Calculated properties

r2SCAN meta-GGA run on La3Rh8Pd (space group R-3m) finished: elastic constant (C11) = 233 GPa, elastic constant (C12) = 137 GPa, elastic constant (C13) = 100 GPa, elastic constant (C33) = 226 GPa, elastic constant (C44) = 35.0 GPa, elastic constant (C14) = 18.5 GPa
r2SCAN meta-GGA run on PtS-type platinum(II) oxide finished: elastic constant (C11) = 294 GPa, elastic constant (C12) = 121 GPa, elastic constant (C13) = 187 GPa, elastic constant (C33) = 370 GPa, elastic constant (C44) = 39.1 GPa, elastic constant (C66) = 21.2 GPa
r²SCAN+rVV10 run on C13H16AgBrN2 (space group P-1) finished: elastic constant (C45) = -3.7 GPa, elastic constant (C46) = 1.4 GPa, elastic constant (C56) = -2.0 GPa
r2SCAN meta-GGA run on Sr4YZn5 intermetallic (space group P4/mmm, tetragonal) finished: elastic constant (C11) = 55.2 GPa, elastic constant (C12) = 22.4 GPa, elastic constant (C13) = 21.8 GPa, elastic constant (C33) = 54.6 GPa, elastic constant (C44) = 23.9 GPa, elastic constant (C66) = 27.6 GPa